Crystal	Symmetry	Functional	Result
cerium(IV) germanate	I4_1/amd	DFT (r2SCAN)	volume of the unit cell (Z = 4) 325.9 Å³
In4AlN2P3	R3m	DFT (PBEsol)	volume of the unit cell (hexagonal axes) 602.7 Å³; number of formula units Z 3; volume per atom 20.09 Å³